Calculated properties

MgVRu2 (P4/mmm) by PET-OMat-S (machine-learned potential) => unit cell volume 57.46 Å³, number of formula units Z 1